Simulation summary

At the r2SCAN meta-GGA level, TlH₂Cl₃ (C2/c) shows a thallium 6s occupation number per atom of 2.0, an occupied Tl 6s band centre relative to the VBM of -2.68 eV, a thallium 6p occupation number per atom of 0.6, a hydrogen 1s occupation number per atom of 0.5, an occupied H 1s band centre relative to the VBM of -5.16 eV and a chlorine 3p occupation number per atom of 5.4.